DFT results

We ran DFT (r2SCAN) on CdAlPSe (R3m, #160) (in the unit cell of ZnAlPSe) and found that its lowest optical phonon at the zone centre (negative if imaginary) is 38.55 cm⁻¹. We ran r2SCAN+rVV10 on Sr5In2Bi6 (Pbam, #55) and found that its elongation of the equilibrium shape is 1.1, its flatness of the equilibrium shape is 1.299, its share of the equilibrium shape on its main form of face is 35 %, its mean surface energy of the equilibrium shape is 0.60 J/m², its formation energy of a 5 nm particle is -0.687 eV per atom and its sphericity of the equilibrium shape is 0.93. When RbPmMo2O8 (P-3m1) is calculated with DFT (r2SCAN), the electron effective mass is 1.60 electron masses. When a randomly substituted solid solution of PbZr0.5Hf0.5O3 (Pbam, #55) is calculated with hybrid DFT (HSE06), the theoretical band gap with spin-orbit coupling is 3.53 eV and the theoretical gap bowing is 0.00 eV. When Sc4NiPt5 (C2/m, #12) is calculated with DFT (r2SCAN), the formation energy is -1.14 eV per atom. When MgMnGa2O6 (R3) is calculated with r2SCAN+U, the bulk modulus is 206 GPa. We ran DFT (r2SCAN) on MnPt2Au (I4/mmm) and found that its interband ε2 (3 eV) is 13 and its interband ε2 (5 eV) is 5.3. We ran DFT (r2SCAN) on Rh8Pt2Al (C2/m, #12) and found that its states at Fermi level with spin-orbit coupling is 1.14 per eV per atom and its cohesive energy with spin-orbit coupling is 5.30 eV/atom. We ran hybrid DFT (HSE06) on Ge3P4 (P-43m, #215) and found that its theoretical least direct gap is 0.82 eV, its theoretical band gap with spin-orbit coupling is 0.77 eV, its density is 3.99 g/cm³ and its energy above competing phases is 54 meV/atom. When BaAgSn2S4 (Cmcm, #63) is calculated with r2SCAN+rVV10, the unscreened plasma energy of free electrons is 2.16 eV, the least unscreened plasma energy over polarisations is 1.64 eV, the lowest plasmon is 13.98 eV, the sunlight absorbed by an opaque piece is 69 %, the daylight through a 10 nm film is 49 % and the width of hyperbolic range is 0.07 eV. We ran DFT (r2SCAN) on a Ca monovacancy neighboring a F monovacancy (VCa–VF) in CaF2 (Fm-3m, #225) and found that its lowest energy found relative to the nearest pair (charge -1, 4.51 Å apart) is 0.32 eV. When Cu2NiSn3S8 (R-3m) is calculated with DFT (r2SCAN), the volume is 19.6 Å³ per atom.